Simulation summary

According to r2SCAN+rVV10, SnCu2BaTe2Se2 in P3_121 has a unit-cell volume (Z = 3) of 695.0 Å³.
At the SevenNet-0 (machine-learned potential) level, Mn3PO7 in R3m shows a unit-cell volume (hexagonal axes) of 406.6 Å³ and a number of formula units Z of 3.
According to DFT (LDA), neptunium monoselenide (NpSe) in Fm-3m has a unit cell volume (8 atoms) of 177.3 Å³.
At the DFT (r2SCAN) level, Zn3AuY in P2_1/m shows a unit cell volume (Z = 2) of 179.0 Å³.
According to DFT (PBEsol), W5Ta4 in I4/mmm has a volume of the unit cell (18 atoms) of 295.5 Å³.
According to DFT (r2SCAN), SnCuIr3Ta3NaGeSb2 in R3m has a conventional cell volume (hexagonal axes, Z = 3) of 740.2 Å³ and a volume per atom of 20.56 Å³.
At the PET-OMAD-S (machine-learned potential) level, Zn2STe in P-4m2 shows a unit cell volume of 93.49 Å³ and a number of formula units Z of 1.
At the r2SCAN+D4 level, Se2IBr2Cl in R3 shows a volume of the unit cell (hexagonal axes, 54 atoms) of 1831 Å³.
According to DFT (r2SCAN), GaAl3Mg2O8 in Cm has a unit cell volume (28 atoms) of 244.5 Å³.
At the PET-OMat-S (machine-learned potential) level, Mn2CrSe3 in Immm shows a volume of the unit cell (Z = 2) of 233.2 Å³ and a volume per atom of 19.43 Å³.
At the BEEF-vdW level, α-vanadium pentoxide in Pmmn shows a unit cell volume of 201.6 Å³ and a number of atoms in the cell of 14.
According to r2SCAN+U, ReWK2O6 in Fm-3m has a unit-cell volume (Z = 4) of 481.2 Å³.
According to DFT (r2SCAN), B2C18O4F12 in P2_1/c has a cell volume V of 846.0 Å³ and a number of formula units Z of 2.
At the DFT (r2SCAN) level, KPb2F5 in Cmcm shows a conventional cell volume (Z = 4) of 744.6 Å³ and a volume per atom of 23.27 Å³.
According to HSEsol, olivine magnesium orthosilicate has a unit cell volume of 283.9 Å³ and a number of formula units Z of 4.
At the GFN1-xTB (tight binding) level, In4PAs3 in Pm shows a unit-cell volume of 221.1 Å³ and a number of atoms in the cell of 8.
At the PET-OMat-S (machine-learned potential) level, GaNiPd6 in P4/mmm shows a volume of the conventional unit cell of 117.3 Å³, a number of formula units Z of 1 and a volume per atom of 14.67 Å³.
According to DFT (PBE), BiAgLi2 in Fm-3m has a unit-cell volume of 306.2 Å³, a number of formula units Z of 4 and a volume per atom of 19.14 Å³.
At the DFT (PBE) level, Ni4LuP2 in P4_2/mnm shows a unit cell volume (14 atoms) of 176.7 Å³ and a volume per atom of 12.62 Å³.
At the SevenNet-0 (machine-learned potential) level, yttrium zirconate (Y2Zr2O7) in Fd-3m shows a conventional cell volume (Z = 8) of 1192 Å³.
According to MACE-MPA-0 (machine-learned potential), MgCd2Ti3Ru3Ir3 in Imm2 has a cell volume V (24 atoms) of 370.2 Å³.
According to DFT (r2SCAN), GeSb2S2Te2 in Cm has a cell volume (28 atoms) of 860.6 Å³.
At the MACE-MPA-0 (machine-learned potential) level, HgSn2O2Cl2 in C2/m shows a cell volume V (Z = 2) of 325.9 Å³.
At the rVV10 level, Bi2Te3-type indium(III) telluride in R-3m shows a unit-cell volume (hexagonal axes) of 483.0 Å³ and a number of formula units Z of 3.